Calculated properties

We ran HSE06 on the (10-1) facet of ZnAg2SiO4 [Pc, monoclinic] (O-terminated, with 2 O beneath, from the bulk band edges) and found that its surface electron affinity is 4.98 eV.

When the (0001) facet of PtSe2 [R-3m, rhombohedral] (Se-terminated, with Pt, Se and Se beneath, from the bulk band edges) is calculated with r2SCAN+rVV10, the surface electron affinity is 4.89 eV.

We ran HSE06 on the (001) facet of InBiS3 [Pnma, orthorhombic] (thickness t = 19.5 Å) and found that its surface electron affinity is 4.01 eV.

When the (010) facet of Al2GaAsSb2 [Cm, monoclinic] (thickness t = 4.2 Å) is calculated with HSEsol, the surface electron affinity is 3.56 eV.

We ran r2SCAN on the (1-10) facet of Cs4B9S9 [P-1, triclinic] (S-terminated, with Cs beneath, from the bulk band edges) and found that its surface electron affinity is 1.61 eV.

We ran r2SCAN on the (110) facet of CeSr2O4 [Pbam, orthorhombic] (Sr-terminated, with O beneath, from the bulk band edges) and found that its surface electron affinity is 1.32 eV.

When the (310) facet of A-site-ordered perovskite Mn4Cu3CaO12 (O-terminated, with CuMn2 (out of Cu2Mn2) and O beneath, from the bulk band edges) is calculated with HSE06, the surface electron affinity is 4.86 eV.

When the (010) facet of orthorhombic KCNS (thickness t = 13.1 Å) is calculated with revTPSS, the surface electron affinity is 1.64 eV.

When the (100) facet of N2H8PaF7 [P21/c, monoclinic] (terminated by a half layer of H2F2, with H beneath, from the bulk band edges) is calculated with r2SCAN+rVV10, the surface electron affinity is 3.79 eV.

We ran r2SCAN on the (11-20) facet of IrCa3O6 [R-3, rhombohedral] (terminated by a half layer of O, with 2 Ca, 2 O and Ca beneath, from the bulk band edges) and found that its surface electron affinity is 3.42 eV.

We ran r2SCAN+rVV10 on the (11-20) surface of Tb7FeI12 [R-3] (ending in I over I, from the bulk band edges) (remark: 4f levels left out) and found that its surface electron affinity is 3.88 eV.

When the (10-4) facet of Ca2B2O5 [P21/c, monoclinic] (O-terminated, with 2 O beneath, from the bulk band edges) is calculated with HSE06, the surface electron affinity is 0.50 eV.

We ran HSE06 on the (10-1) facet of Au2PdF8 [P21/c, monoclinic] (F-terminated, with AuF2 (out of AuF3), F (out of AuF3) and Pd beneath, from the bulk band edges) and found that its surface electron affinity is 5.95 eV.

We ran HSE06 on the (010) facet of AlAgTeSe [Cc, monoclinic] (AgTe-terminated, with AlSe beneath, from the bulk band edges) and found that its surface electron affinity is 3.77 eV.

We ran HSE06 on the (001) facet of ordered Cu2Hg0.6Zn0.4SnS4 [C2, monoclinic] (S-terminated, with Cu, S, Sn, S, Cu, S, Hg, S, Cu and S beneath, from the bulk band edges) and found that its surface electron affinity is 5.77 eV.

When the (001) facet of Sc2Sr3O6 [I4/mmm, tetragonal] (O-terminated, with Sr beneath, from the bulk band edges) is calculated with r2SCAN, the surface electron affinity is 1.61 eV.

We ran r2SCAN+rVV10 on the (010) facet of ordered Hg0.5Cd0.5S [Pmn21, orthorhombic] (terminated by a half layer of HgS, with HgS beneath, from the bulk band edges) and found that its surface electron affinity is 5.34 eV.

We ran HISS on a film, in (100) orientation, of NiRb3O2 (thickness of about 9 Å, with substitution of the outermost Rb by K) and found that its electron affinity is 1.23 eV.

When the (101) facet of WBa2O5 [Pnma, orthorhombic] (terminated by 2 O, with Ba beneath, from the bulk band edges) is calculated with r2SCAN, the surface electron affinity is 1.66 eV.

We ran r2SCAN on the (01-12) surface of Ag3MnSc3S8 [R-3m] (ending in S (out of AgMnScS4) over S, from the bulk band edges) and found that its surface electron affinity is 5.43 eV.

When the (010) facet of NbTbO4 [C2/c, monoclinic] (terminated by 2 O, with Tb beneath, from the bulk band edges) is calculated with HSE06 (remark: 4f levels left out), the surface electron affinity is 3.15 eV.

When a two-dimensional crystal of HfS2 [R-3m, rhombohedral] (layer count 2) is calculated with r2SCAN+D3(BJ), the surface electron affinity is 5.18 eV.

We ran r2SCAN on the (100) facet of Be2PN3 [Cmc21, orthorhombic] (Be-terminated, with N beneath, from the bulk band edges) and found that its surface electron affinity is 1.13 eV.

We ran LDA on a two-dimensional crystal of CeH2P2O6 [P-3m1, trigonal] (1 monolayer) and found that its surface electron affinity is 5.51 eV.

We ran HSE06 on the (001) surface of orthorhombic SrPbO3 [Pnma] (ending in 2 O over O, from the bulk band edges) and found that its surface electron affinity is 5.23 eV.

We ran r2SCAN on the (10-10) surface of SrCu2GeS4 [P3221] (ending in S over S and Sr, from the bulk band edges) and found that its surface electron affinity is 3.42 eV.

When the (210) facet of WCrYO6 [Pna21, orthorhombic] (terminated by O (out of 7 O), with 3 O, O, YW, Cr, CrW, 6 O (out of 7 O) and O beneath, from the bulk band edges) is calculated with r2SCAN+U, the surface electron affinity is 3.67 eV.

We ran r2SCAN on the (001) facet of V3Ba2O9 [P21, monoclinic] (O-terminated, with BaO beneath, from the bulk band edges) and found that its surface electron affinity is 3.53 eV.

When the (10-1) facet of M'-TaYO4 [P2/c, monoclinic] (O-terminated, with O and YTa beneath, from the bulk band edges) is calculated with r2SCAN, the surface electron affinity is 2.72 eV.

We ran HSE06 on the (111) facet of IrMnTiGe [F-43m, cubic] (Mn-terminated, with Ge beneath, from the bulk band edges) and found that its surface electron affinity is 2.18 eV.

We ran HSE06 on the (010) facet of double perovskite La2LiSbO6 (O-terminated, with O beneath, from the bulk band edges) and found that its surface electron affinity is 1.38 eV.

We ran r2SCAN on the (010) facet of ordered AgTe0.5S1.5 [Cc, monoclinic] (S-terminated, with Ag and S beneath, from the bulk band edges) and found that its surface electron affinity is 3.92 eV.